Calculated properties

We ran DFT (LDA) on LaNiSiN [P4/nmm] and found that its density of states within about 0.2 eV of the Fermi level is 0.471 states/eV per atom.
We ran r2SCAN+rVV10 on a Na2AuBi(310) slab [Cmcm] (outermost layer Na, subsurface Bi, Na and 2 Au, from the bulk band edges) and found that its surface ionization energy is 2.6 eV.